Task: estimate the r²SCAN result for hexagonal Zn3Pt2Sc3 in P-62m, no. 189.
Answer: energy above hull 67 meV/atom, cohesive energy 4.28 eV/atom, states at Fermi level 0.61 per eV per atom, unenhanced Sommerfeld coefficient 11.44 mJ/(mol K²), density 8.26 g/cm³ and formation energy with spin-orbit coupling -0.793 eV/atom

Q: What does r²SCAN give for monoclinic ordered W0.25Mo0.75 in P2/m, no. 10?
A: The energy above hull is 4 meV/atom, the cohesive energy is 6.21 eV/atom, the states at Fermi level is 0.51 per eV per atom, the unenhanced Sommerfeld coefficient is 1.19 mJ/(mol K²), the density is 12.46 g/cm³ and the formation energy with spin-orbit coupling is 0.005 eV/atom.

Q: What does r²SCAN give for Hf2TiZn in P4/mmm?
A: The energy above hull is 50 meV/atom, the cohesive energy is 4.82 eV/atom, the states at Fermi level is 0.86 per eV per atom, the unenhanced Sommerfeld coefficient is 8.08 mJ/(mol K²), the density is 10.24 g/cm³ and the formation energy with spin-orbit coupling is -0.109 eV/atom.

Q: What does r²SCAN give for V2IrPt5 in Amm2?
A: The energy above hull is 59 meV/atom, the cohesive energy is 6.08 eV/atom, the states at Fermi level is 0.98 per eV per atom, the unenhanced Sommerfeld coefficient is 18.48 mJ/(mol K²), the density is 18.1 g/cm³ and the formation energy with spin-orbit coupling is -0.460 eV/atom.

Task: estimate the r²SCAN+U result for Sr10CuFe4O20 in I4/m.
Answer: energy above hull 4 meV/atom, states at Fermi level 0.07 per eV per atom, unenhanced Sommerfeld coefficient 5.6 mJ/(mol K²) and density 5.36 g/cm³

Q: What does r²SCAN give for orthorhombic Ag4YLa in Cmmm, no. 65?
A: The energy above hull is 52 meV/atom, the cohesive energy is 3.51 eV/atom, the states at Fermi level is 0.44 per eV per atom, the unenhanced Sommerfeld coefficient is 6.24 mJ/(mol K²) and the density is 8.02 g/cm³.

Q: What does r²SCAN+rVV10 give for monoclinic Yb3CeS6 in P2_1/m, no. 11?
A: The energy above hull is 24 meV/atom, the cohesive energy is 5.15 eV/atom, the states at Fermi level is 1.29 per eV per atom, the unenhanced Sommerfeld coefficient is 30.5 mJ/(mol K²), the density is 6.26 g/cm³ and the formation energy with spin-orbit coupling is -2.220 eV/atom.

Q: What does r²SCAN give for cubic ordered Ga0.125Al0.875 in Fm-3m, no. 225?
A: The energy above hull is 29 meV/atom, the cohesive energy is 3.47 eV/atom, the states at Fermi level is 0.41 per eV per atom, the unenhanced Sommerfeld coefficient is 0.97 mJ/(mol K²) and the density is 3.36 g/cm³.